At the PBEsol on HSE06 bands + SOC level, AlBNAs (space group R3m) (-2% biaxial strain in the (0001) plane) (remark: doubtful) shows a hole mobility at 300 K averaged over x, y and z of 292.8 cm2/V·s, an average hole drift mobility in the plane of strain at 300 K of 425.5 cm2/V·s and a μh (300 K, perpendicular to the strained plane) of 27.45 cm2/V·s.
At the PBEsol on HSE06 bands + SOC level, TiSiC2 (space group P-4m2, #115) (-1% equibiaxial strain in (110)) (remark: doubtful) shows a hole mobility at 300 K averaged over x, y and z of 157.2 cm2/V·s, an average hole drift mobility in the plane of strain at 300 K of 176.3 cm2/V·s and a μh (300 K, perpendicular to the strained plane) of 118.8 cm2/V·s.